PET-MAD-S 1.6 (machine-learned potential) predicts that Mg2La2ZnCdIn2 (space group P-4m2) has a mixing energy relative to MgLaZnIn and MgLaCdIn in the F-43m structure of 0.273 meV per atom.